Calculated properties

CdGaON in Pca21, No. 29 / r2SCAN + SOC (remark: The undoped crystal's own electrons and holes change the coefficient by 10 μV/K or more up to 10¹⁸ per cm³ at 900 K, and the second set's often at heavier doping and lower temperature too. Those values hang on the gap, and on giving electrons and holes the same relaxation time. r2SCAN usually makes a gap too narrow. HSE06 gives these bands a gap of 1.64 eV) / undoped conductivity over relaxation time (a, 600 K): 0.0016 ×10¹⁸ per Ω m s / undoped conductivity over relaxation time (a, 900 K): 0.047 ×10¹⁸ per Ω m s / undoped conductivity over relaxation time (b, 600 K): 0.0013 ×10¹⁸ per Ω m s / undoped conductivity over relaxation time (b, 900 K): 0.039 ×10¹⁸ per Ω m s / undoped conductivity over relaxation time (c, 600 K): 0.0015 ×10¹⁸ per Ω m s / undoped conductivity over relaxation time (c, 900 K): 0.042 ×10¹⁸ per Ω m s